We ran r2SCAN+rVV10 on Bi5 Sr2 Zn1 (space group I4mm, tetragonal) and found that its partial DOS of Sr 4d states at EF per eV and Sr atom is 0.35, its partial DOS of Zn 3d states at EF per eV and Zn atom is 0.007, its partial DOS of Bi 6s states at EF per eV and Bi atom is 0.036 and its partial DOS of Bi 6p states at EF per eV and Bi atom is 0.56.